CaLaPtCu in F-43m | r²SCAN | energy above hull: 92 meV/atom | cohesive energy: 4.51 eV/atom | states at Fermi level: 0.64 per eV per atom | unenhanced Sommerfeld coefficient: 6.04 mJ/(mol K²) | density: 7.97 g/cm³ | formation energy with spin-orbit coupling: -0.592 eV/atom
Mg3Pd6Pt in P21/m, No. 11 | r²SCAN | energy above hull: 52 meV/atom | cohesive energy: 4.05 eV/atom | states at Fermi level: 0.50 per eV per atom | unenhanced Sommerfeld coefficient: 11.8 mJ/(mol K²) | density: 9.76 g/cm³ | formation energy with spin-orbit coupling: -0.504 eV/atom
Sr2Ir in C2/m, No. 12 | r²SCAN | energy above hull: 106 meV/atom | cohesive energy: 3.73 eV/atom | states at Fermi level: 0.51 per eV per atom | unenhanced Sommerfeld coefficient: 3.63 mJ/(mol K²) | density: 6.40 g/cm³ | formation energy with spin-orbit coupling: -0.138 eV/atom
SrCa2ScSe4 in P2/m, No. 10 | r2SCAN+rVV10 | energy above hull: 83 meV/atom | cohesive energy: 4.82 eV/atom | states at Fermi level: 0.34 per eV per atom | unenhanced Sommerfeld coefficient: 6.48 mJ/(mol K²) | density: 4.36 g/cm³
Mn5NiRh4 in P4/mmm, No. 123 | r²SCAN | energy above hull: 8 meV/atom | cohesive energy: 4.65 eV/atom | states at Fermi level: 0.65 per eV per atom | unenhanced Sommerfeld coefficient: 15.4 mJ/(mol K²) | density: 9.10 g/cm³
Mg4AgAu2 in R-3m, No. 166 | r²SCAN | energy above hull: 0.0 meV/atom | cohesive energy: 2.83 eV/atom | states at Fermi level: 0.28 per eV per atom | unenhanced Sommerfeld coefficient: 4.62 mJ/(mol K²) | density: 7.39 g/cm³ | formation energy with spin-orbit coupling: -0.482 eV/atom
SrMg11Cu in C2/m, No. 12 | r²SCAN | energy above hull: 30 meV/atom | cohesive energy: 1.92 eV/atom | states at Fermi level: 0.48 per eV per atom | unenhanced Sommerfeld coefficient: 14.7 mJ/(mol K²) | density: 2.29 g/cm³
Y2Sc2Sn2O in I4/mmm, No. 139 | r²SCAN | energy above hull: 8 meV/atom | cohesive energy: 5.21 eV/atom | states at Fermi level: 0.51 per eV per atom | unenhanced Sommerfeld coefficient: 8.33 mJ/(mol K²) | density: 5.58 g/cm³ | formation energy with spin-orbit coupling: -1.551 eV/atom
TaMoIr6 in P4/mmm, No. 123 | r²SCAN | energy above hull: 40 meV/atom | cohesive energy: 7.56 eV/atom | states at Fermi level: 0.48 per eV per atom | unenhanced Sommerfeld coefficient: 9.04 mJ/(mol K²) | density: 20.29 g/cm³ | formation energy with spin-orbit coupling: -0.513 eV/atom
LaCoNi in Imma, No. 74 | r²SCAN | energy above hull: 88 meV/atom | cohesive energy: 4.52 eV/atom | states at Fermi level: 0.48 per eV per atom | unenhanced Sommerfeld coefficient: 3.42 mJ/(mol K²) | density: 8.61 g/cm³
Nb2BeGe in P21/m, No. 11 | r²SCAN | energy above hull: 0.0 meV/atom | cohesive energy: 5.64 eV/atom | states at Fermi level: 0.22 per eV per atom | unenhanced Sommerfeld coefficient: 2.08 mJ/(mol K²) | density: 7.55 g/cm³
Ca5Rh2Zn5 in C2/m | r²SCAN | energy above hull: 71 meV/atom | cohesive energy: 2.73 eV/atom | states at Fermi level: 0.50 per eV per atom | unenhanced Sommerfeld coefficient: 14.3 mJ/(mol K²) | density: 4.36 g/cm³
Cu2MgAlSe4 in I-42m, No. 121 | r²SCAN | energy above hull: 33 meV/atom | cohesive energy: 3.67 eV/atom | states at Fermi level: 0.66 per eV per atom | unenhanced Sommerfeld coefficient: 12.32 mJ/(mol K²) | density: 4.56 g/cm³
Ba3InGe in Fmmm | r²SCAN | energy above hull: 64 meV/atom | cohesive energy: 3.03 eV/atom | states at Fermi level: 0.57 per eV per atom | unenhanced Sommerfeld coefficient: 6.70 mJ/(mol K²) | density: 5.06 g/cm³
Sr3YMg4 in P4/mmm | r²SCAN | energy above hull: 41 meV/atom | cohesive energy: 2.09 eV/atom | states at Fermi level: 0.83 per eV per atom | unenhanced Sommerfeld coefficient: 15.60 mJ/(mol K²) | density: 2.72 g/cm³
CrPd12Te3 in P4/mmm | r²SCAN | energy above hull: 89 meV/atom | cohesive energy: 3.88 eV/atom | states at Fermi level: 0.88 per eV per atom | unenhanced Sommerfeld coefficient: 33.3 mJ/(mol K²) | density: 10.93 g/cm³ | formation energy with spin-orbit coupling: -0.151 eV/atom
TiTa2O6 in P42/mnm, No. 136 | r²SCAN | energy above hull: 24 meV/atom | cohesive energy: 7.23 eV/atom | states at Fermi level: 0.07 per eV per atom | unenhanced Sommerfeld coefficient: 1.44 mJ/(mol K²) | density: 8.06 g/cm³ | formation energy with spin-orbit coupling: -3.040 eV/atom
Sc2MnInC in P4/mmm, No. 123 | r²SCAN | energy above hull: 0.0 meV/atom | cohesive energy: 4.86 eV/atom | states at Fermi level: 0.34 per eV per atom | unenhanced Sommerfeld coefficient: 4.05 mJ/(mol K²) | density: 5.34 g/cm³
Sc4CoIr2Zn in R-3m, No. 166 | r²SCAN | energy above hull: 8 meV/atom | cohesive energy: 5.34 eV/atom | states at Fermi level: 0.38 per eV per atom | unenhanced Sommerfeld coefficient: 7.20 mJ/(mol K²) | density: 8.52 g/cm³ | formation energy with spin-orbit coupling: -0.763 eV/atom
Y5Zn in P4/mmm, No. 123 | r²SCAN | energy above hull: 51 meV/atom | cohesive energy: 3.76 eV/atom | states at Fermi level: 0.89 per eV per atom | unenhanced Sommerfeld coefficient: 12.60 mJ/(mol K²) | density: 4.72 g/cm³
ScHf2Fe in Cmcm | r²SCAN | energy above hull: 111 meV/atom | cohesive energy: 5.34 eV/atom | states at Fermi level: 0.95 per eV per atom | unenhanced Sommerfeld coefficient: 8.92 mJ/(mol K²) | density: 9.60 g/cm³ | formation energy with spin-orbit coupling: 0.005 eV/atom
Y5Pd4Pt in P4/mmm, No. 123 | r²SCAN | energy above hull: 44 meV/atom | cohesive energy: 5.24 eV/atom | states at Fermi level: 0.54 per eV per atom | unenhanced Sommerfeld coefficient: 12.8 mJ/(mol K²) | density: 8.29 g/cm³ | formation energy with spin-orbit coupling: -0.960 eV/atom
Ca4Au3Al in Pmm2, No. 25 | r²SCAN | energy above hull: 58 meV/atom | cohesive energy: 3.46 eV/atom | states at Fermi level: 0.64 per eV per atom | unenhanced Sommerfeld coefficient: 12.00 mJ/(mol K²) | density: 6.24 g/cm³ | formation energy with spin-orbit coupling: -0.703 eV/atom
Rb2GaNp3O12 in R-3m, No. 166 | r²SCAN | energy above hull: 57 meV/atom | cohesive energy: 5.52 eV/atom | states at Fermi level: 0.57 per eV per atom | unenhanced Sommerfeld coefficient: 24.1 mJ/(mol K²) | density: 6.20 g/cm³ | formation energy with spin-orbit coupling: -2.709 eV/atom